Simulation summary

| formula | space group | system | theory | remark | result |
|---|---|---|---|---|---|
| RaCrS$_{2}$ | P4/nmm | (001) in-plane biaxial strain of +4.5%, no out-of-plane cell relaxation | PBEsol | - | strain energy 43.89 meV per atom; mean in-plane normal stress in the tension-positive convention 5.901 GPa |
| Nb3WIr4 | Pmmm | - | r2SCAN | - | density of electronic states at ε$_{F}$ 0.69 per eV per atom |
| PrPtF$_{7}$ | P2$_{1}$/c | - | r²SCAN shifted to the HSE06 gap | 4f levels left out | direct optical absorption onset E$_{onset}$ at 1 μm⁻¹ 4.93 eV; calculated absorption threshold measured from the band-gap energy 0.18 eV; direct optical absorption onset E$_{onset}$ at 10 μm⁻¹ 7.11 eV; absorption coefficient at 589 nm from direct transitions 0.00 per μm; theoretical maximum power conversion efficiency of a 0.5 μm thick solar cell from direct absorption 0.0 % |
| Fe$_{2}$Ni$_{8}$Sn | C2/m | 119Sn Mössbauer spectrum | r2SCAN | - | isomer shift (IS) at the Sn site relative to CaSnO$_{3}$ or SnO$_{2}$ 1.35 mm/s; Mössbauer quadrupole splitting of tin 0.24 mm/s; principal EFG component V$_{zz}$ at the Sn site -2.81 ×10²¹ V/m²; Sn quadrupolar asymmetry parameter η$_{Q}$ 0.55 |
| RbPbBr$_{3}$ | Pnma | - | r²SCAN+rVV10 | - | V/N 34.6 Å3/atom |
| AgAlTeSe | I212121 | Al vacancy | HSE06 | - | (-1/0) thermodynamic transition level above the valence band edge 0.45 eV; (-1/0) thermodynamic transition level below the conduction band edge 1.61 eV; (-2/-1) thermodynamic transition level above the valence band edge 1.27 eV; (-2/-1) thermodynamic transition level below the conduction band edge 0.80 eV; (-3/-2) thermodynamic transition level above the valence band edge 1.64 eV; (-3/-2) thermodynamic transition level below the conduction band edge 0.43 eV |
| Cs$_{2}$CaCl$_{2}$I$_{2}$ | I4/mmm | - | r²SCAN+D3(BJ) | - | ΔE$_{f}$ -2.36 eV per atom |
| La2I5 | P21/m | - | r²SCAN+rVV10 shifted to the HSE06 gap | - | calculated absorption threshold measured from the band-gap energy 0.17 eV; direct optical absorption onset E$_{onset}$ at 10 μm⁻¹ 1.22 eV; absorption coefficient at 589 nm from direct transitions 3.4 per μm; theoretical maximum power conversion efficiency of a 0.5 μm thick solar cell from direct absorption 20.3 % |
| P213 RhSi(110) on Cmcm SrSn(010) | - | - | r²SCAN+rVV10 | - | work of separation W$_{sep}$ 1.54 J m⁻²; shortest distance across the interface 2.76 angstrom; contact potential difference (CPD) 3.06 eV |
| CoS2 | Pa-3 | - | r²SCAN + spin-orbit coupling | - | m$_{L}$(Co) with spins along the a direction 0.027 Bohr magnetons |
| ordered Rb$_{0.2}$K$_{0.8}$I | I4/mmm | - | r²SCAN+rVV10 shifted to the HSE06 gap | - | direct optical absorption onset E$_{onset}$ at 1 μm⁻¹ 5.00 eV; calculated absorption threshold measured from the band-gap energy 0.01 eV; direct optical absorption onset E$_{onset}$ at 10 μm⁻¹ 5.81 eV; absorption coefficient at 589 nm from direct transitions 0.00 per μm; theoretical maximum power conversion efficiency of a 0.5 μm thick solar cell from direct absorption 0.0 % |
| Li$_{3}$ScTi$_{2}$S$_{6}$ | P$\bar{1}$ | - | r2SCAN | - | principal EFG component V$_{zz}$ at the Sc site -0.51 ×10²¹ V/m²; Sc quadrupolar asymmetry parameter η$_{Q}$ 0.81; Sc quadrupolar coupling constant C$_{Q}$ (absolute value) 2.70 MHz; maximum scandium nuclear quadrupole resonance (NQR) frequency 0.537 MHz |
| Mg$_{2}$GeSiN$_{4}$ | Pmn2$_{1}$ | Cu in an interstitial position (Cu$_\text{i}$) | the study of a defect (r²SCAN, against HSE06's band edges) | - | mid-gap defect formation energy in the most favourable chemical-potential limit 4.03 eV; formation energy of the interstitial with the Fermi level at midgap, referenced to the pure element 4.03 eV |
| Ag3Ge2 | P-3m1 | - | r2SCAN | - | V/N 19.7 Å3/atom |
| KNaAgCl3 | P21/m | - | r²SCAN+rVV10 | - | Na quadrupolar coupling constant C$_{Q}$ (absolute value) 1.05 MHz; maximum sodium nuclear quadrupole resonance (NQR) frequency 0.574 MHz; principal EFG component V$_{zz}$ at the Ag site 5.07 ×10²¹ V/m²; Ag quadrupolar asymmetry parameter η$_{Q}$ 1 |
| Ir$_{2}$Rh$_{4}$Al$_{3}$Ga$_{3}$ | Pmmm | +2.4% [100] uniaxial strain, lateral dimensions fixed | HSE06 | doubtful: the average over energy may be far from the value at the Fermi level itself, and can even change the other way | mean density of states in a window of roughly ±0.4 eV centred on E$_{F}$ 0.245 states/eV per atom |